Calculated properties

Formula; Symmetry; System; Theory; Result
ZnSnO2; P21/c; -; an independent-particle absorption spectrum (r2SCAN, shifted to HSE06's gap); "calculated absorption onset relative to the band gap 0.05 eV; Δn at 589 nm 0.049; 589 nm refractive index 2.23"
trigonal GaGeO₃; #162; gap: HSE06, wavelength: 220, thickness: 500; an independent-particle absorption spectrum (r2SCAN, shifted to HSE06's gap); "calculated absorption onset relative to the band gap 0.12 eV; 220 nm refractive index 2.36; Δn at 220 nm 0.381"
orthorhombic ordered Sr₀.₅Ca₀.₅CdO₂; #65; -; an independent-particle absorption spectrum (r2SCAN, shifted to HSE06's gap); "calculated absorption onset relative to the band gap 0.65 eV; Δn at 589 nm 0.014; 589 nm refractive index 2.29"